Computed values

Sr2CaP4 (space group #43), at a temperature of 300 K
functional: r2SCAN+rVV10
50% quantile of the κ_L-weighted phonon frequency distribution for a 100 nm grain size: 53 1/cm
90% quantile of the κ_L-weighted phonon frequency distribution for a 100 nm grain size: 119 1/cm

ZnSc2S4 thiospinel, at the r²SCAN equilibrium geometry
functional: r2SCAN0
theoretical smallest direct gap: 2.51 eV
lab value: band gap = 2.1 eV (spinel)

Sc5ZrCo6 (space group #65)
functional: DFT (r2SCAN)
elastic stiffness constant C11: 197 GPa
elastic stiffness constant C12: 70.2 GPa
elastic stiffness constant C13: 56.3 GPa
elastic stiffness constant C22: 197 GPa
elastic stiffness constant C23: 56.7 GPa
elastic stiffness constant C33: 212 GPa

MnNbO4 (space group I-4m2)
functional: r2SCAN+U
reflectance (λ = 450 nm): 22 %
reflectance (λ = 550 nm): 16 %
reflectance (λ = 633 nm): 18 %
reflectance (λ = 650 nm): 21 %

Ru2ZrGe (space group #225)
functional: hybrid DFT (HSE06)
volume per atom: 15 Å^3/atom

AuSn5P4 (space group I4/mmm)
functional: DFT (r2SCAN)
volume per atom: 22 Å^3/atom

TiPd2Be (space group Fm-3m)
functional: DFT (r2SCAN)
volume per atom: 14 Å^3/atom

SrAl2S4 (space group I422)
functional: DFT (PBEsol)
total (electronic + ionic) dielectric constant: 9

La2SnO5 (space group Pbam)
functional: DFT (r2SCAN)
Froehlich coupling parameter of the electron polaron: 1.58
electron polaron binding energy E_p: 103 meV
electron polaron effective mass: 0.57 m_0
hole polaron coupling constant (Froehlich alpha): 3.49
hole-polaron binding energy E_b: 236 meV
polaron-renormalised hole mass: 5.0 m_0

Rb2MgC2O6 (space group #166)
functional: DFT (PBEsol)
electron effective mass: 1.22 m_0

Y4AgIn3 (space group #229)
functional: DFT (r2SCAN)
net magnetic moment μ: 0.0 μB per atom

Sr2CoAuIn4 (space group Amm2)
functional: WC
volume per atom: 24 Å^3/atom

Au3Sn (space group #59)
functional: hybrid DFT (HSE06)
electronic density of states near the Fermi level (within about 0.2 eV): 0.251 states/eV per atom

CsRb2AuO2 (space group #62)
functional: r2SCAN+rVV10
convex hull distance ΔE_hull: 0.0 meV atom⁻¹
atomization energy per atom: 3.16 eV per atom
density: 5.83 g/cm^3
DFT+SOC formation energy: -1.164 eV per atom

SrBe2P2 (space group #164)
functional: DFT (r2SCAN)
density: 3.194 g/cm^3
average nearest-neighbor distance ⟨d_NN⟩: 2.385 Å
unit-cell parameter a: 3.814 Å
unit cell dimension c: 6.918 Å
average distance from the Be site to its 4 nearest neighbors: 2.270 Å

Cs4MnSb2Br12 (space group #166)
functional: r2SCAN+U+rVV10
electron effective mass: 0.49 m_0